{"formula": "monoclinic Fe₃Se₄", "sg": "C2/m", "xc": "r²SCAN", "unit cell volume [Å³]": 287.8, "number of atoms in the cell": 14}
{"formula": "trigonal Y₃GaN₄", "sg": "P3m1", "xc": "PET-MAD-S 1.6+D3(BJ) (machine-learned potential)", "remark": "doubtful: it relaxed to a cell whose proportions differ from the given one's by over 8%", "unit cell volume [Å³]": 125.7, "number of formula units Z": 1, "volume per atom [Å³]": 15.71}
{"formula": "hexagonal MoWN₂", "sg": "P6₃/mmc", "xc": "AM05", "unit cell volume [Å³]": 79.22, "number of formula units Z": 2}
{"formula": "hexagonal CdMgLa", "sg": "P6̄m2", "xc": "PBEsol", "unit cell volume [Å³]": 78.00, "number of atoms in the cell": 3}